DFT results

When P on In's site in In3AlP4 (space group P-43m) is calculated with r2SCAN with HSE06 band edges, the emission width at 300 K (hole capture at charge +1) is 0.30 eV.
We ran r2SCAN with HSE06 band edges on the Cr_Sc defect in Ba2ScO3F (space group I4mm) and found that its emission width at 300 K (electron capture at charge +1) is 0.76 eV.
We ran DD-RSH-CAM on Ga on Si's site in alpha-quartz SiO2 (space group P3221) (remark: further charges may be stable) and found that its emission width at 300 K (electron capture at charge 0) is 0.98 eV.
When the Nb_Zr defect in ordered Hf0.75Zr0.25S2 (space group R-3m) is calculated with r2SCAN+rVV10 with HSE06 band edges (remark: further charges may be stable), the emission width at 300 K (hole capture at charge 0) is 0.30 eV.
When the Cl_O defect in W2O3(PO4)2 (space group Pnma) (Wyck. 4c, x/a = 0.49, y/b = 0.25, z/c = 0.11) is calculated with r2SCAN with HSE06 band edges (remark: further charges may be stable), the emission width at 300 K (hole capture at charge 0) is 0.62 eV.
We ran r2SCAN+rVV10 with HSE06 band edges on Cl on S's site in 1T-PtS2 (space group P-3m1) and found that its emission width at 300 K (hole capture at charge 0) is 0.28 eV.
When Ca on La's site in Ca2LaNbO6 (space group R3) is calculated with r2SCAN with HSE06 band edges, the emission width at 300 K (electron capture at charge 0) is 0.67 eV.
When the V_F defect in SrCuTeF (space group P4/nmm) is calculated with r2SCAN with HSE06 band edges, the emission width at 300 K (electron capture at charge +1) is 0.40 eV.